Calculated properties

## Bi4MgO8 (P-1)
HISS results
cell volume: 194.9 Å³
number of formula units Z: 1
volume per atom: 14.99 Å³

## RbCsTe (P4/nmm)
DFT-LDA results
unit cell volume (6 atoms): 292.9 Å³
volume per atom: 48.81 Å³

## Ru2SrGe2 (I4/mmm)
r2SCAN meta-GGA results
cell volume: 192.8 Å³
number of atoms in the cell: 10

## CdCaSrO2Cl2 (Cm)
r2SCAN meta-GGA results
unit cell volume (14 atoms): 291.3 Å³

## Al2Ba2O5 (I-42m)
PBEsol+D3 results
unit cell volume (18 atoms): 246.9 Å³

## Ta4Si3As5 (P-42m)
r2SCAN meta-GGA results
unit-cell volume (Z = 1): 196.7 Å³

## Sr3Lu2Si3O12 (Ia-3d)
HSE06 hybrid DFT results
unit-cell volume: 2082 Å³
number of formula units Z: 8

## Tl3Rb2KI6 (C2/m)
PET-OMAD-S (machine-learned potential) results
unit cell volume (24 atoms): 1045 Å³
volume per atom: 43.53 Å³

## galena (PbS)
rVV10 results
volume of the unit cell (8 atoms): 219.3 Å³

## Pt2GeSi (Fm-3m)
MS2 results
volume of the unit cell: 234.4 Å³
number of formula units Z: 4

## WHf (Fd-3m)
HSE06 hybrid DFT results
cell volume V: 291.1 Å³
number of formula units Z: 8

## Ga3Al3Cu2La2 (C2)
r2SCAN+D3(BJ)-ATM+SOC results
unit cell volume: 379.3 Å³
number of formula units Z: 2